First-principles data

PET-OMAD-S (machine-learned potential) gives TaCo2Al (P4/mmm) a lowest zone-centre optic mode frequency (negative when imaginary) of 132.5 cm^-1, a directionally averaged linear coefficient of thermal expansion (CTE) at 300 K of 8.761 10⁻⁶/K, a heat-capacity-weighted average of the mode Grüneisen parameters at 300 K of 1.747, a constant-pressure heat capacity at 300 K of 91.64 J/(mol K) and a S_298.15 of 112.80 J/(mol K).
r2SCAN gives Rh$_{2}$TaAl (P4/mmm, #123) a distance to the convex hull of 0.0 meV per atom, an atomisation energy per atom of 6.47 eV/atom, a total DOS at the Fermi energy of 0.46 per eV per atom, a bare linear specific-heat coefficient γ$_{b}$ of 4.32 mJ/(mol K²), a density of 11.93 g cm⁻³ and a DFT+SOC formation energy of -0.861 eV/atom.
r2SCAN gives Co$_{2}$NiSi$_{2}$ (Pmma, #51) a distance to the convex hull of 89 meV per atom, an atomisation energy per atom of 5.05 eV/atom, a total DOS at the Fermi energy of 0.43 per eV per atom, a bare linear specific-heat coefficient γ$_{b}$ of 5.00 mJ/(mol K²) and a density of 6.84 g cm⁻³.
harmonic phonons (r²SCAN+U, with PBEsol+U's Born charges) predicts that NiHfO$_{3}$ (R3c, #161) has an ω$_{upper}$/ω$_{lower}$ of the lowest-lying phonon gap (r2SCAN+U, 1 if none) of 1.05, an E$_{ZPE}$ (r²SCAN+U) of 63.9 meV per atom, a vibrational contribution to the entropy at T = 298 K from r2SCAN with a Hubbard U correction of 98.0 J/(mol K) and a r2SCAN+U harmonic constant-volume heat capacity at 298 K of 97.0 J/(mol K).
r2SCAN predicts that Sc$_{5}$Ni$_{4}$Al (P4/mmm, #123) has a distance to the convex hull of 22 meV per atom, an atomisation energy per atom of 4.70 eV/atom, a total DOS at the Fermi energy of 0.63 per eV per atom, a bare linear specific-heat coefficient γ$_{b}$ of 14.8 mJ/(mol K²) and a density of 4.94 g cm⁻³.
r2SCAN predicts that HfZr2Ni4Ge4 (Immm) has a distance to the convex hull of 19 meV per atom, an atomisation energy per atom of 5.44 eV/atom, a total DOS at the Fermi energy of 0.32 per eV per atom, a bare linear specific-heat coefficient γ$_{b}$ of 8.2 mJ/(mol K²), a density of 8.99 g cm⁻³ and a DFT+SOC formation energy of -0.721 eV/atom.
r²SCAN+rVV10 gives glassy Ge$_{34}$Te$_{37}$Se$_{29}$ (remark: a learned potential made the glass) a phonon entropy S$_{ph}$ (T = 300 K) of 5.24 k_B per atom and a zero-point energy of 23.8 meV per atom.
r²SCAN+rVV10 predicts that Ag$_{5}$PTe$_{2}$Se$_{4}$ (Amm2, #38) has a distance to the convex hull of 60 meV per atom, an atomisation energy per atom of 3.00 eV/atom, a total DOS at the Fermi energy of 0.17 per eV per atom, a bare linear specific-heat coefficient γ$_{b}$ of 4.7 mJ/(mol K²), a density of 6.43 g cm⁻³ and a DFT+SOC formation energy of -0.061 eV/atom.
r2SCAN gives Ho3Cu3Sb4 (I-43d) a C$_{v}$(50 K) of 104 J/(mol K), a C$_{v}$(100 K) of 189 J/(mol K), a C$_{v}$(200 K) of 232 J/(mol K), a C$_{v}$(298 K) of 241 J/(mol K), a C$_{v}$(600 K) of 247 J/(mol K) and a C$_{v}$(1000 K) of 249 J/(mol K).
r2SCAN predicts that Sc$_{6}$IrGa$_{5}$ (Cmmm, #65) has a distance to the convex hull of 35 meV per atom, an atomisation energy per atom of 4.51 eV/atom, a total DOS at the Fermi energy of 0.29 per eV per atom, a bare linear specific-heat coefficient γ$_{b}$ of 8.2 mJ/(mol K²), a density of 6.15 g cm⁻³ and a DFT+SOC formation energy of -0.720 eV/atom.
r2SCAN gives ZrCuAgZn (F-43m, #216) a distance to the convex hull of 68 meV per atom, an atomisation energy per atom of 3.63 eV/atom, a total DOS at the Fermi energy of 0.37 per eV per atom, a bare linear specific-heat coefficient γ$_{b}$ of 3.48 mJ/(mol K²) and a density of 8.55 g cm⁻³.
r2SCAN predicts that Sc2Fe5SnB2 (P4/mbm) has a distance to the convex hull of 226 meV per atom, an atomisation energy per atom of 4.89 eV/atom, a total DOS at the Fermi energy of 0.65 per eV per atom, a bare linear specific-heat coefficient γ$_{b}$ of 15.3 mJ/(mol K²), a density of 6.57 g cm⁻³ and a DFT+SOC formation energy of -0.184 eV/atom.
r2SCAN predicts that TaBe (Cmcm) has a distance to the convex hull of 13 meV per atom, an atomisation energy per atom of 6.09 eV/atom, a total DOS at the Fermi energy of 0.60 per eV per atom, a bare linear specific-heat coefficient γ$_{b}$ of 2.84 mJ/(mol K²), a density of 12.09 g cm⁻³ and a DFT+SOC formation energy of -0.213 eV/atom.
r2SCAN predicts that ScZrCu$_{6}$ (Pmm2, #25) has a distance to the convex hull of 41 meV per atom, an atomisation energy per atom of 4.30 eV/atom, a total DOS at the Fermi energy of 0.47 per eV per atom, a bare linear specific-heat coefficient γ$_{b}$ of 8.96 mJ/(mol K²) and a density of 7.65 g cm⁻³.
r2SCAN gives Cu$_{7}$In$_{3}$ with 8/28 substitution of Cu atoms by Ag a volume change relative to the constituent elements of -8.17 %, a formation energy of -0.0205 eV/atom and an E$_{hull}$ (compound itself excluded from the hull) of 0.0224 eV/atom.
r²SCAN+U, harmonic gives WO$_{3}$ (Cc, #9) an ω$_{upper}$/ω$_{lower}$ of the lowest-lying phonon gap (r2SCAN+U, 1 if none) of 1.18, an E$_{ZPE}$ (r²SCAN+U) of 76.7 meV per atom and a vibrational contribution to the entropy at T = 298 K from r2SCAN with a Hubbard U correction of 72.4 J/(mol K). When WO3 (P21/c) is measured, the standard entropy is 75.9 J/(mol K) (298 K).
PBEsol+DMFT predicts that NbSi (Fm-3m, #225) has an electronic specific heat coefficient of 3.656 mJ/(mol K²).
r2SCAN gives La$_{2}$CoGa (P2$_{1}$/m, #11) a distance to the convex hull of 138 meV per atom, an atomisation energy per atom of 4.10 eV/atom, a total DOS at the Fermi energy of 0.89 per eV per atom, a bare linear specific-heat coefficient γ$_{b}$ of 8.44 mJ/(mol K²) and a density of 6.64 g cm⁻³.
r²SCAN+rVV10 predicts that glassy 49.6TiO$_{2}$-23.3Bi$_{2}$O$_{3}$-18Ta$_{2}$O$_{5}$-9La$_{2}$O$_{3}$ (mol%) (remark: a learned potential made the glass) has a phonon entropy S$_{ph}$ (T = 300 K) of 2.69 k_B per atom and a zero-point energy of 64.1 meV per atom.
r2SCAN gives Hf3Mn4Si4 (Immm) a distance to the convex hull of 49 meV per atom, an atomisation energy per atom of 5.22 eV/atom, a total DOS at the Fermi energy of 0.40 per eV per atom, a bare linear specific-heat coefficient γ$_{b}$ of 10.3 mJ/(mol K²), a density of 8.67 g cm⁻³ and a DFT+SOC formation energy of -0.609 eV/atom.
r2SCAN gives PbFCl-type LaSF a lowest zone-centre optic mode frequency (negative when imaginary) of 92.34 cm^-1, a directionally averaged linear coefficient of thermal expansion (CTE) at 300 K of 13.09 10⁻⁶/K, a linear thermal expansivity normal to the c-axis at 300 K of 12.23 10⁻⁶/K, an α$_{c}$ at 300 K of 14.81 10⁻⁶/K, a heat-capacity-weighted average of the mode Grüneisen parameters at 300 K of 1.963 and a constant-pressure heat capacity at 300 K of 70.38 J/(mol K).
r2SCAN gives La$_{3}$MgC (C2/m, #12) a distance to the convex hull of 64 meV per atom, an atomisation energy per atom of 4.34 eV/atom, a total DOS at the Fermi energy of 0.86 per eV per atom, a bare linear specific-heat coefficient γ$_{b}$ of 10.10 mJ/(mol K²) and a density of 5.26 g cm⁻³.
PBEsol+DMFT predicts that the (110) facet of TiTa$_{2}$Te$_{4}$ (C2/m, #12) (6.9 Å film) has an electronic specific heat coefficient of 32.900 mJ/(mol K²).
r2SCAN gives Ti3SnB (P63/mmc) a distance to the convex hull of 39 meV per atom, an atomisation energy per atom of 5.25 eV/atom, a total DOS at the Fermi energy of 0.43 per eV per atom, a bare linear specific-heat coefficient γ$_{b}$ of 5.10 mJ/(mol K²), a density of 5.83 g cm⁻³ and a DFT+SOC formation energy of -0.551 eV/atom.
r²SCAN, harmonic gives Li$_{3}$Ga$_{3}$As$_{4}$O$_{12}$ (I-43d, #220) an upper-to-lower edge frequency ratio of the lowest phonon band gap (r2SCAN, 1 if no gap) of 1.48, a ZPVE (r²SCAN) of 67.1 meV per atom and a r2SCAN vibrational entropy at 298 K of 466 J/(mol K).
r2SCAN gives Sc$_{3}$MgO (Cm, #8) a distance to the convex hull of 81 meV per atom, an atomisation energy per atom of 4.57 eV/atom, a total DOS at the Fermi energy of 0.67 per eV per atom, a bare linear specific-heat coefficient γ$_{b}$ of 7.85 mJ/(mol K²) and a density of 3.14 g cm⁻³.
r2SCAN gives Y$_{2}$Sc$_{3}$Rh$_{2}$ (C2/m, #12) a distance to the convex hull of 27 meV per atom, an atomisation energy per atom of 5.06 eV/atom, a total DOS at the Fermi energy of 0.97 per eV per atom, a bare linear specific-heat coefficient γ$_{b}$ of 16.03 mJ/(mol K²) and a density of 5.35 g cm⁻³.
r2SCAN gives Y$_{4}$RhAl (F-43m, #216) a C$_{v}$(50 K) of 57.6 J/(mol K), a C$_{v}$(100 K) of 111.0 J/(mol K), a C$_{v}$(200 K) of 138.0 J/(mol K), a C$_{v}$(298 K) of 144.0 J/(mol K), a C$_{v}$(600 K) of 148.2 J/(mol K) and a C$_{v}$(1000 K) of 149.4 J/(mol K).
r²SCAN+rVV10 gives glassy 63.9TiO$_{2}$-13.6La$_{2}$O$_{3}$-12.2Al$_{2}$O$_{3}$-10.2Nb$_{2}$O$_{5}$ (mol%) (remark: a learned potential made the glass) a phonon entropy S$_{ph}$ (T = 300 K) of 2.21 k_B per atom and a zero-point energy of 73.2 meV per atom.
r2SCAN gives non-crystalline Co$_{62}$Zr$_{17}$Fe$_{14}$Ni$_{7}$ (remark: a learned potential made the glass) a phonon entropy S$_{ph}$ (T = 300 K) of 3.81 k_B per atom and a zero-point energy of 33.6 meV per atom.
r2SCAN predicts that Mn$_{3}$V(PO$_{4}$)$_{6}$ (R3, #146) has a distance to the convex hull of 56 meV per atom, an atomisation energy per atom of 5.19 eV/atom, a total DOS at the Fermi energy of 0.42 per eV per atom, a bare linear specific-heat coefficient γ$_{b}$ of 34.0 mJ/(mol K²) and a density of 3.20 g cm⁻³.
PBEsol+DMFT gives HfRh (Pmma, #51) an electronic specific heat coefficient of 4.040 mJ/(mol K²). Experiment gives HfRh (phase not stated) a Sommerfeld coefficient of 2.5 mJ/(mol K²) (annealed 2 h at 1300 C, low-temperature specific heat).